orthorhombic Ni$_{5}$Pt$_{6}$Ge [Immm] by r²SCAN => total magnetic moment per atom 0.49 μB per atom
CuZn3InS5 [P1], Cu on Zn's site, site 1a at 0.99 0.4 0.79 by HSE (remark: further charges may be stable) => acceptor ionization energy (0/−) 0.45 eV, (0/−) acceptor level below the conduction band 1.73 eV